Calculated properties

When C8H24AlGe2P in P-1 is calculated with r2SCAN+rVV10 shifted to the HSE06 gap, the refractive index n (λ → ∞) is 1.70, the ε_∞ is 2.90, the n(589 nm) is 1.73, the Δn(λ → ∞) is 0.040, the 589 nm birefringence is 0.045 and the Abbe number V_d is 33.
When Ba5Sb2AsO in Cmc21 is calculated with r2SCAN+rVV10 shifted to the HSE06 gap, the refractive index n (λ → ∞) is 3.20, the ε_∞ is 10.2, the n(589 nm) is 3.16, the Δn(λ → ∞) is 0.811, the 589 nm birefringence is 0.531 and the energy at which direct absorption first reaches 1 per micrometre is 0.69 eV.
We ran r2SCAN+U shifted to the HSE06 gap on Ca2CrTaO6 in I4/m and found that its refractive index n (λ → ∞) is 2.07, its ε_∞ is 4.30, its n(589 nm) is 2.12, its Δn(λ → ∞) is 0.026, its 589 nm birefringence is 0.026 and its Abbe number V_d is 32.
We ran r2SCAN shifted to the HSE06 gap on AgVO2F2 in P21/m and found that its refractive index n (λ → ∞) is 2.15, its ε_∞ is 4.64, its n(589 nm) is 2.32, its Δn(λ → ∞) is 0.277, its 589 nm birefringence is 0.334 and its energy at which direct absorption first reaches 1 per micrometre is 2.66 eV.
When ordered Rb0.5K0.5BBr4 in R-3 is calculated with r2SCAN+rVV10 shifted to the HSE06 gap, the refractive index n (λ → ∞) is 1.76, the ε_∞ is 3.09, the n(589 nm) is 1.79, the Δn(λ → ∞) is 0.013, the 589 nm birefringence is 0.014 and the Abbe number V_d is 39.
We ran r2SCAN shifted to the HSE06 gap on Nd5O4(TeO3)2Cl3 in C2/m and found that its refractive index n (λ → ∞) is 1.93, its ε_∞ is 3.74, its n(589 nm) is 1.97, its Δn(λ → ∞) is 0.091, its 589 nm birefringence is 0.099 and its Abbe number V_d is 35.
When C14H22 in P21/c is calculated with r2SCAN+rVV10 shifted to the HSE06 gap, the refractive index n (λ → ∞) is 1.67, the ε_∞ is 2.78, the n(589 nm) is 1.69, the Δn(λ → ∞) is 0.061, the 589 nm birefringence is 0.067 and the Abbe number V_d is 35.
We ran r2SCAN shifted to the HSE06 gap on K2MnRh2S6 in C2/m and found that its refractive index n (λ → ∞) is 2.99, its ε_∞ is 8.96, its n(589 nm) is 3.14, its Δn(λ → ∞) is 0.727, its 589 nm birefringence is 1.131 and its energy at which direct absorption first reaches 1 per micrometre is 1.66 eV.
When BaSrCrSnO6 in F-43m is calculated with r2SCAN+U shifted to the HSE06 gap, the refractive index n (λ → ∞) is 2.22, the ε_∞ is 4.91, the n(589 nm) is 2.50, the energy at which direct absorption first reaches 1 per micrometre is 2.29 eV, the calculated offset of the absorption onset above the band gap is 0.12 eV and the energy at which direct absorption first reaches 10 per micrometre is 2.31 eV.
When Sr2TbRuO6 in P21/c is calculated with r2SCAN shifted to the HSE06 gap, the refractive index n (λ → ∞) is 2.21, the ε_∞ is 4.88, the n(589 nm) is 2.34, the Δn(λ → ∞) is 0.021, the 589 nm birefringence is 0.046 and the energy at which direct absorption first reaches 1 per micrometre is 2.92 eV.
We ran r2SCAN+rVV10 shifted to the HSE06 gap on FrPbBi in Imm2 and found that its refractive index n (λ → ∞) is 3.75, its ε_∞ is 14.1, its n(589 nm) is 4.68, its Δn(λ → ∞) is 0.316, its 589 nm birefringence is 1.723 and its energy at which direct absorption first reaches 1 per micrometre is 1.20 eV.
When RbAgNiCl6 in P312 is calculated with r2SCAN+U+rVV10 shifted to the HSE06 gap, the refractive index n (λ → ∞) is 2.13, the ε_∞ is 4.54, the n(589 nm) is 2.33, the Δn(λ → ∞) is 0.219, the 589 nm birefringence is 1.168 and the energy at which direct absorption first reaches 1 per micrometre is 1.63 eV.